Simulation summary

| Crystal | Symmetry | Method | Shear elastic modulus [GPa] | Young's modulus E [GPa] |
|---|---|---|---|---|
| cubic Cu₃AsO₃ | I-43d, cubic | r²SCAN+U | 11 | 29 |